Calculated properties

| Compound | Symmetry | Method | Result |
|---|---|---|---|
| VMoO5 (vanadium molybdenum oxide) | #8 | r²SCAN+U+rVV10 and HSE06 | strongest infrared line 515 cm-1; strongest infrared line's intensity 2505 km/mol; total infrared intensity 8363 km/mol; highest polar longitudinal frequency 1069 cm-1 |
| Ba6In2N | Fm-3m | DFT-r2SCAN | electrons outside the atoms per formula unit 0.34 |